r2SCAN+U run on SrBi4Cu3O12 in Im-3 finished: formation energy relative to the convex hull = 76 meV atom⁻¹, N(EF) = 0.13 per eV per atom, bare Sommerfeld coefficient = 6.0 mJ/(mol K²), calculated density = 8.13 g cm⁻³, heat of formation with spin-orbit effects included = -1.148 eV/atom
r²SCAN run on AmSn(PO4)2 in C2/m finished: formation energy relative to the convex hull = 101 meV atom⁻¹, cohesive energy = 5.39 eV/atom, N(EF) = 0.14 per eV per atom, bare Sommerfeld coefficient = 4.0 mJ/(mol K²), calculated density = 5.67 g cm⁻³, heat of formation with spin-orbit effects included = -2.443 eV/atom
PET-OMAD-S (machine-learned potential) run on GaAl3N4 in Cm finished: lowest zone-center optical phonon frequency (negative if imaginary) = 174.7 cm-1, isotropically averaged linear thermal expansion coefficient (TEC) at 300 K = 3.129 ppm/K, heat-capacity-weighted average of the mode Grüneisen parameters at 300 K = 0.721, Cp(300 K) = 128.72 J/(mol K), S(298.15 K) = 97.68 J/(mol K)
PBEsol+DMFT run on γ′-tetracobalt nitride (Co4N), -1.5% biaxial strain in the (111) plane finished: Sommerfeld parameter γ = 131.05 mJ/(mol K²)
r²SCAN run on Fe-substituted Ni3Sn (4 of 18 Ni sites) (remark: it fails the test of stability) finished: volumetric change from elements to compound = -13.42 %, enthalpy of formation = -0.0936 eV/atom, energy with respect to the most stable combination of other phases = 0.1141 eV/atom
r²SCAN run on lacunar spinel AlMo4S8 in F-43m finished: lattice vibrational entropy at 50 K = 14 J/(mol K), lattice vibrational entropy at 100 K = 65 J/(mol K), lattice vibrational entropy at 200 K = 187 J/(mol K), lattice vibrational entropy at 298 K = 289 J/(mol K), lattice vibrational entropy at 600 K = 495 J/(mol K), lattice vibrational entropy at 1000 K = 656 J/(mol K)
r²SCAN run on Mg2In8Ga in P4/mmm finished: cohesive energy = 2.34 eV/atom, N(EF) = 0.38 per eV per atom, bare Sommerfeld coefficient = 9.8 mJ/(mol K²), calculated density = 6.36 g cm⁻³
PBEsol run on In2Al2AsBi3 in P-4m2 finished: lowest zone-center optical phonon frequency (negative if imaginary) = 19.45 cm-1, isotropically averaged linear thermal expansion coefficient (TEC) at 300 K = 3.296 ppm/K, heat-capacity-weighted average of the mode Grüneisen parameters at 300 K = 0.353, Cp(300 K) = 190.16 J/(mol K), S(298.15 K) = 343.04 J/(mol K)